Calculated properties

As3Sc7Se (space group #129) by DFT (r2SCAN) → conventional cell volume 439.6 Å³, number of formula units Z 2
beta-manganese(II) tetraborate by DFT (r2SCAN) → conventional cell volume 374.4 Å³, number of formula units Z 4
AgCo2NaO4 (space group #2) by DFT (PBEsol) (remark: doubtful: it relaxed to a cell whose proportions differ from the given one's by over 8%) → conventional cell volume 78.57 Å³, number of formula units Z 1
GeSe (germanium(II) selenide) (space group #166) by r2SCAN+rVV10 → conventional cell volume (hexagonal axes) 284.9 Å³, number of formula units Z 6, volume per atom 23.74 Å³
AlBi2O6Sc (space group #146) by SevenNet-l3i5 (machine-learned potential) → conventional cell volume (hexagonal axes) 401.5 Å³, number of formula units Z 3
B3O10SbZn4 (space group #8) by DFT (PBE) → conventional cell volume (36 atoms) 431.0 Å³
RbS8Sb5 (space group #8) by r2SCAN+rVV10 → conventional cell volume 749.6 Å³, number of formula units Z 2
AlGaPSb (space group #25) by PBE+D3(BJ) → conventional cell volume 97.14 Å³, number of formula units Z 1
Ni2MgSn (space group Fm-3m) by DFT (PBEsol) → conventional cell volume (Z = 4) 226.1 Å³
PbSb2Sn (space group #160) by PET-MAD-S 1.6+D3(BJ) (machine-learned potential) → conventional cell volume (hexagonal axes) 483.0 Å³, number of formula units Z 3
K2LaRuO6 (space group Fm-3m) by MACE-MPA-0 (machine-learned potential) → conventional cell volume 629.5 Å³, number of atoms in the cell 40, volume per atom 15.74 Å³
K3O6V2 (space group #139) by r2SCAN+U → conventional cell volume (Z = 4) 621.3 Å³, volume per atom 14.12 Å³
Pt2Pd2GeSi3 (space group Pm) by MACE-MPA-0 (machine-learned potential) → conventional cell volume 123.0 Å³, number of formula units Z 1, volume per atom 15.38 Å³
CNTa2 (space group #141) by DFT (r2SCAN) → conventional cell volume (Z = 4) 175.5 Å³, volume per atom 10.97 Å³
Sr2Ir (space group C2/m) by DFT (LDA) → conventional cell volume (Z = 4) 347.3 Å³
NiSiF6 (nickel fluosilicate) (space group #148) by r2SCAN+U → conventional cell volume (hexagonal axes, Z = 3) 258.7 Å³
Cd2SeTe (space group #156) by bond-order (force field) → conventional cell volume 122.7 Å³, number of formula units Z 1, volume per atom 30.67 Å³
C2Hf (space group #191) by DFT (PBEsol) → conventional cell volume (3 atoms) 28.06 Å³
As2In4NSb (space group #156) by hybrid DFT (HSE06) → conventional cell volume (Z = 1) 211.6 Å³
gamma-caesium lead iodide (space group #62) by SevenNet-0 (machine-learned potential) → conventional cell volume 988.7 Å³, number of formula units Z 4
Cl2PtS2 (space group #12) by HSE06+D3 → conventional cell volume 211.4 Å³, number of formula units Z 2, volume per atom 21.14 Å³
NbO5V (space group #11) by r2SCAN+D3(BJ) → conventional cell volume (Z = 2) 167.9 Å³
Ta7V (space group #166) by SevenNet-l3i5 (machine-learned potential) → conventional cell volume (hexagonal axes, 24 atoms) 426.9 Å³, volume per atom 17.79 Å³
Cd3Hg2Te5 (space group #160) by Stillinger-Weber (force field) → conventional cell volume (hexagonal axes) 1016 Å³, number of atoms in the cell 30
AgNS3 (space group #160) by DFT (r2SCAN) → conventional cell volume (hexagonal axes, Z = 3) 299.6 Å³
CaHfIr2Zr (space group #119) by MS1 → conventional cell volume 219.1 Å³, number of formula units Z 2
tetragonal NaTaO3 (space group P4/mbm) by DFT (LDA) → conventional cell volume (10 atoms) 114.9 Å³
Fe4MnSi3 (space group #38) by DFT (r2SCAN) → conventional cell volume (Z = 4) 371.2 Å³, volume per atom 11.60 Å³
AlInLa2 (space group #123) by hybrid DFT (HSE06) → conventional cell volume 116.9 Å³, number of atoms in the cell 4
PaAl4 (space group I4/mmm) by BEEF-vdW → conventional cell volume 194.5 Å³, number of atoms in the cell 10
Al2NbNi2Pt3 (space group #156) by DFT (r2SCAN) → conventional cell volume (Z = 1) 115.2 Å³
Er2O12TaTlW2 (space group #15) by PBE0 → conventional cell volume 1460 Å³, number of atoms in the cell 72, volume per atom 20.28 Å³